Calculated properties

(100) Hf₂In₅ surface (P4/mbm), 5.1 Å thick film | r2SCAN+SOC | surface energy 1.05 J/m2
monoclinic HfO₂, Zr substitutional on Hf adjacent to an Y substitutional on Hf | r2SCAN meta-GGA | lowest energy found relative to the nearest pair (charge -1, 4.54 Å apart) 0.01 eV